r2SCAN gives ThGe2 (I41/amd) a volume of the conventional unit cell of 275.0 Å³ and a number of atoms in the cell of 12. r2SCAN gives SrB2C2 (I4/mcm) a volume of the conventional unit cell (20 atoms) of 237.1 Å³. MACE-MPA-0 (machine-learned potential) gives Pd5AuCu8 (Amm2) (remark: doubtful: it relaxed to a cell whose proportions differ from the given one's by over 8%) a volume of the conventional unit cell of 384.2 Å³ and a number of formula units Z of 2. r2SCAN gives Cs2SrOsO6 (Fm-3m) a volume of the conventional unit cell of 674.8 Å³ and a number of atoms in the cell of 40. r2SCAN predicts that KNaHgTe2 (I-4m2) has a volume of the conventional unit cell (10 atoms) of 335.9 Å³. r2SCAN predicts that Cm2SnS5 (Pbam) has a volume of the conventional unit cell of 345.9 Å³ and a number of atoms in the cell of 16. r2SCAN predicts that CaPt4B (P6/mmm) has a volume of the conventional unit cell (12 atoms) of 194.5 Å³. HSEsol predicts that CuNO3 (R-3c) has a volume of the conventional unit cell (hexagonal axes, 30 atoms) of 302.7 Å³ and a volume per atom of 10.09 Å³. rev-vdW-DF2 predicts that HfZr2Se6 (P-31c) has a volume of the conventional unit cell of 454.3 Å³ and a number of formula units Z of 2. rigid-ion Morse (force field) predicts that ZnSiO3 (R32) has a volume of the conventional unit cell (hexagonal axes) of 268.6 Å³ and a number of formula units Z of 6. MACE-MPA-0 (machine-learned potential) gives Pb2ZrTiO6 (Amm2) (remark: doubtful: it relaxed to a cell whose proportions differ from the given one's by over 8%) a volume of the conventional unit cell (20 atoms) of 297.6 Å³. r2SCAN predicts that WMo10 (C2/m) has a volume of the conventional unit cell of 344.5 Å³ and a number of atoms in the cell of 22.